{"compound": "C4H14CaN2O7", "space_group": "P-1", "method": "r2SCAN+rVV10", "nearest-neighbour O–H distance [Å]": 0.98, "nearest-neighbour N–H distance [Å]": 1.01, "nearest-neighbour C–H distance [Å]": 1.09, "nearest-neighbour C–O distance [Å]": 1.25, "nearest-neighbour Ca–O distance [Å]": 2.40}
{"compound": "Pt4Rh4Ni", "space_group": "I4/mmm", "method": "r2SCAN meta-GGA", "shortest Rh–Rh distance [Å]": 2.66, "shortest Pt–Pt distance [Å]": 2.69, "nearest-neighbour Ni–Pt distance [Å]": 2.70}